First-principles data

Task: estimate the r2SCAN meta-GGA result for SrRuIrGe2 in I-4m2.
Answer: plasma energy 3.71 eV, rms Fermi velocity ⟨v_F²⟩^(1/2) 4.92 ×10⁵ m/s, ρ·λ 18.0 ×10⁻¹⁶ Ω m², minimum plasma energy ħω_p 3.20 eV, largest intraband plasma frequency 4.57 eV and electrical resistivity times electron mean free path (ρ·λ) for transport along the best axis 12.3 ×10⁻¹⁶ Ω m²

Q: What does r2SCAN meta-GGA give for LiEuGe2 in Pnma?
A: The distance between nearest germanium atoms is 2.49 Å, the minimum Li–Ge interatomic distance is 2.65 Å and the minimum Eu–Ge interatomic distance is 3.13 Å.

Task: estimate the r²SCAN + spin-orbit coupling result for free holes in Cu2GaAlS4 in I-4.
Answer: peak thermoelectric power factor per relaxation time at room temperature for a thermopower magnitude of 100 μV/K or more 13 ×10¹⁰ W/(m K² s)

Q: What does r²SCAN+rVV10 give for Ca2In2S5 in P-3m1 (at 600 K)?
A: The percentage ratio of third-order to harmonic forces under classical thermal sampling is 29, the percent of heat-carrying phonon scattering due to four-phonon processes is 20 and the percentage of κ_lat carried by phonon coherences is 6.

Q: What does HSE06 hybrid DFT give for AgGa(SeO4)2 in C2/m (remark: without LO-TO splitting)?
A: The top zone-centre optical mode is 988 cm⁻¹.

Task: estimate the r²SCAN + spin-orbit coupling result for electrons in Bi2OS2 in Cmc21 (remark: The undoped crystal's own electrons and holes change the coefficient by 10 μV/K or more up to 10¹⁸ per cm³ at 900 K, and the second set's often at heavier doping and lower temperature too. Those values hang on the gap, and on giving electrons and holes the same relaxation time. r2SCAN usually makes a gap too narrow. HSE06 gives these bands a gap of 1.29 eV).
Answer: Seebeck coefficient S at T = 600 K and doping concentration 1e+18 cm⁻³ -470 uV/K, Seebeck coefficient S at T = 600 K and doping concentration 1e+19 cm⁻³ -277 uV/K, Seebeck coefficient S at T = 600 K and doping concentration 1e+20 cm⁻³ -122 uV/K and Seebeck coefficient S at T = 600 K and doping concentration 1e+21 cm⁻³ -82 uV/K

Q: What does r2SCAN meta-GGA give for La2NiRu in Amm2?
A: The occupation n_5d per La atom is 2.2, the E_F-referenced center of mass of the occupied La 5d partial DOS is -1.87 eV, the occupation n_4f per La atom is 0.2, the E_F-referenced center of mass of the occupied La 4f partial DOS is -1.35 eV, the occupation n_3d per Ni atom is 8.8 and the E_F-referenced center of mass of the occupied Ni 3d partial DOS is -1.73 eV.

Task: estimate the r2SCAN meta-GGA result for BiCu3S4 in I-42m.
Answer: one-dimensional rms displacement of Bi atoms at 298 K 0.116 Å, one-dimensional rms displacement of Cu atoms at 298 K 0.125 Å and one-dimensional rms displacement of S atoms at 298 K 0.117 Å

Q: What does r2SCAN meta-GGA give for HfTi3Sn2C6 in P3m1 (remark: doubtful)?
A: The lattice thermal conductivity κ_L along c at room temperature is 17.92 W/(m·K).

Q: What does DFT (PBEsol) give for TiPt2Ga in P63/mmc?
A: The lowest optical-branch frequency at the BZ center (negative for an imaginary mode) is 47.11 cm⁻¹, the ρ_ph(300 K) in the ab plane is 24.44 μΩ cm, the phonon-induced electrical resistivity in the c direction at room temperature is 87.34 μΩ cm, the electron-phonon interaction constant lambda is 0.435 and the mean free path l_e of conduction electrons at room temperature is 5.673 nm.

Task: estimate the r²SCAN with HSE06 band edges result for Be on Ge's site in diamond-cubic Ge in Fd-3m (remark: further charges may be stable).
Answer: (-/0) charge transition level above the VBM 0.01 eV, (-/0) charge transition level below the CBM 0.75 eV, (2-/-) charge transition level above the VBM 0.05 eV and (2-/-) charge transition level below the CBM 0.72 eV
Experimentally, Ge (Fd-3m) has a defect level above the valence band of 0.023 eV (for Be, acceptor), a defect level above the valence band of 24.81 meV (for Be, acceptor, optical ionisation energy), a defect level above the valence band of 24.81 meV (for Be, double acceptor, first level, optical ionisation) and a defect level above the valence band of 58 meV (for Be, double acceptor, second level).

Task: estimate the HSE06 hybrid DFT result for Fe8Os5Ir3Al31 in Pmm2.
Answer: theoretical direct band gap 0.89 eV

Q: What does r2SCAN meta-GGA give for Sc2Co2Ga3 in C2/m?
A: The resistivity–mean free path product along the worst axis is 23.1 ×10⁻¹⁶ Ω m².

Q: What does HSE06 + spin-orbit coupling give for electrons in Cu2SiTe2Se in Cmc21?
A: The maximum power factor per unit relaxation time (PF/τ) at room temperature is 10 ×10¹⁰ W/(m K² s), the maximum power factor per unit relaxation time (PF/τ) at 600 K is 27 ×10¹⁰ W/(m K² s) and the maximum power factor per unit relaxation time (PF/τ) at 900 K is 39 ×10¹⁰ W/(m K² s).

Task: estimate the r2SCAN meta-GGA result for LaPd2SnP in P4/nmm.
Answer: EFG V_zz (P) 0.99 ×10²¹ V/m² and asymmetry parameter of the electric field gradient at P 0.00

Task: estimate the r²SCAN+rVV10 result for CuGeO3 in C2/m.
Answer: mean vibrational wavenumber of the Cu sublattice 206 cm⁻¹, mean vibrational wavenumber of the Ge sublattice 287 cm⁻¹ and mean vibrational wavenumber of the O sublattice 490 cm⁻¹

Task: estimate the r²SCAN with HSE06 band edges result for the O_i defect in Ba4Ti3O10 in Fmm2.
Answer: zero-phonon line for hole capture in charge state -2 2.00 eV, lattice relaxation energy for hole capture by the -2 charge state 0.82 eV, mean phonon energy E_ph for capture of a hole by the -2 charge state 42 meV, S (Huang–Rhys, lower bound) for h⁺ capture at q = -2 19.7, classical activation energy for non-radiative capture of a hole by the defect with charge -2 0.42 eV and vertical emission energy for radiative hole capture by the -2 state 1.18 eV

Q: What does r²SCAN with HSE06 band edges give for the Ho_Ca defect in CaLaGa3S7 in P21 (in the growth that favours it most)?
A: The formation energy E_f of the defect with charge +1 for a Fermi level at the top of the valence band is -1.46 eV, the formation energy E_f of the defect with charge 0 for a Fermi level at the top of the valence band is 1.59 eV and the formation energy E_f of the defect with charge -1 for a Fermi level at the top of the valence band is 3.96 eV.

Task: estimate the DFT (PBEsol) result for FrAg2CuSe2 in C2/m.
Answer: lowest optical-branch frequency at the BZ center (negative for an imaginary mode) 40.42 cm⁻¹

Q: What does r²SCAN+rVV10 give for amorphous Hf59Zr41 oxynitride with 39% N (remark: a learned potential made the glass)?
A: The density d is 8.08 g cm⁻³.

Task: estimate the HSE06 hybrid DFT result for Sr10Al4Si6O in Immm.
Answer: theoretical band gap 0.00 eV

Task: estimate the r2SCAN meta-GGA result for Pd9CuAl2 in P4/mmm.
Answer: C_abs/V of a small sphere in water (400–700 nm) 17 μm²/μm³ and C_abs/V of a small sphere in water (700–1350 nm) 4.4 μm²/μm³

Q: What does HSE06 hybrid DFT give for vanadium replacing Y in Y2Si2O7 in P21/m?
A: The (+/2+) charge transition level above the VBM is 0.67 eV, the (+/2+) charge transition level below the CBM is 6.40 eV, the (0/+) charge transition level above the VBM is 1.94 eV, the (0/+) charge transition level below the CBM is 5.13 eV, the (-/0) charge transition level above the VBM is 4.12 eV and the (-/0) charge transition level below the CBM is 2.96 eV.

Task: estimate the r²SCAN with HSE06 band edges result for the Sb_i defect in CuPdSbS3 in P212121 (in the growth that favours it most) (remark: further charges may be stable).
Answer: formation energy E_f of the defect with charge +1 for a Fermi level at the top of the valence band 1.91 eV, formation energy E_f of the defect with charge 0 for a Fermi level at the top of the valence band 3.23 eV and formation energy E_f of the defect with charge -1 for a Fermi level at the top of the valence band 3.94 eV